Calculated properties

RhZnF6 in R-3 by r2SCAN → unit-cell volume (hexagonal axes) 293.3 Å³, number of atoms in the cell 24, volume per atom 12.22 Å³
metaboric acid (HBO2) in Cc by r2SCAN → unit cell volume 110.4 Å³, number of atoms in the cell 16
EuCsAsS3 in P21/c by r2SCAN+rVV10 → volume of the conventional unit cell (Z = 4) 665.3 Å³, volume per atom 27.72 Å³
hcp aluminium in P63/mmc by PET-MAD-S 1.6 (machine-learned potential) → unit cell volume (2 atoms) 32.01 Å³
CaMnF6 in Fm-3m by vdW-DF-C09 → unit-cell volume 528.5 Å³, number of formula units Z 4, volume per atom 16.52 Å³
GeSi2O6 in C222 by PBEsol → volume of the unit cell (18 atoms) 263.3 Å³
WSnK2O6 in Fm-3m by PET-MAD-S 1.6 (machine-learned potential) → unit cell volume (40 atoms) 506.5 Å³, volume per atom 12.66 Å³
IrLa2Si in I41md by r2SCAN → unit cell volume (Z = 4) 404.2 Å³, volume per atom 25.26 Å³
CuW in P4/nmm by PET-OMat-S (machine-learned potential) → volume of the conventional unit cell 57.31 Å³, number of formula units Z 2
ordered MgI1.25Br0.75 in Cm by MACE-MPA-0+D3(BJ) (machine-learned potential) → cell volume 763.2 Å³, number of atoms in the cell 24
V5Sr3O12 in Ia-3d by r2SCAN+U → cell volume V 2061 Å³, number of formula units Z 8
Au2Li8S5 in I4/m by r2SCAN → unit cell volume 501.6 Å³, number of formula units Z 2, volume per atom 16.72 Å³
C4H12Cl2CuN20 in P4nc by SevenNet-l3i5+D3(BJ) (machine-learned potential) → cell volume 777.6 Å³, number of formula units Z 2
rock-salt sodium bromide by PET-MAD-S 1.6 (machine-learned potential) → unit cell volume 210.7 Å³, number of formula units Z 4
B2 titanium nickelide in Pm-3m by r2SCAN+D4 → unit cell volume 26.52 Å³, number of atoms in the cell 2
BiYTe in Pnma by r2SCAN+rVV10 → cell volume V (Z = 4) 355.4 Å³
AlCaO2 in Pbam by r2SCAN → unit cell volume (Z = 4) 211.0 Å³
CuCaAs in I41md by r2SCAN → cell volume 242.4 Å³, number of atoms in the cell 12, volume per atom 20.20 Å³
aluminium nitride (AlN) by r2SCAN+D3(BJ) → unit cell volume 41.22 Å³, number of atoms in the cell 4
KCsSe in P42/mmc by PBEsol → unit cell volume (6 atoms) 255.8 Å³
Ru2IrSi3 in P4/mmm by r2SCAN+SOC → unit cell volume 76.05 Å³, number of formula units Z 1, volume per atom 12.68 Å³
TiKS2 in R-3m by r2SCAN → unit cell volume (hexagonal axes, 12 atoms) 246.3 Å³
Bi2BaO6 in C2/c by r2SCAN → cell volume 627.3 Å³, number of formula units Z 4
AlCu4Mg3 in I4/mmm by r2SCAN+SOC → unit cell volume 231.8 Å³, number of formula units Z 2
PdSbAs in Pmn21 by HSE12 → cell volume (6 atoms) 124.9 Å³, volume per atom 20.82 Å³
ordered AlSe0.625S0.375 in Cm by r2SCAN+D3(BJ) → volume of the unit cell 759.1 Å³, number of atoms in the cell 32
Al2PtTi in P4/mmm by PET-OMAD-S (machine-learned potential) → cell volume 59.23 Å³, number of formula units Z 1
Be2GeO4 in P-1 by HSE06 → unit-cell volume (28 atoms) 264.0 Å³
HfSc3N4 in Cmmm by r2SCAN → volume of the unit cell 182.4 Å³, number of atoms in the cell 16
In5Ac2Ba8SbO20 in Pmmm by r2SCAN → unit cell volume (Z = 1) 613.4 Å³
SrSc2O4 in Pnma by SCAN → unit cell volume (Z = 4) 346.4 Å³
Ca2PI in R-3m by PET-OMAD-S (machine-learned potential) → unit cell volume (hexagonal axes) 342.4 Å³, number of atoms in the cell 12